Crystal & Space group & Functional & Result \\
\hline
Rb3AgO(NO3)F & No. 174 & HSE06 & calculated least direct gap 1.99 eV \\
Sr7Br2Cl12 & No. 174 & HSE06 & calculated least direct gap 6.06 eV; calculated band gap with spin-orbit coupling 5.93 eV; calculated least direct gap with spin-orbit coupling 5.93 eV \\